Computed values

H2Ge(NMe2)2 at 100 °C
functional: B3LYP-D3(BJ)
TS energy on the oxide surface: -0.05 eV
reaction energy on the oxide surface: -0.55 eV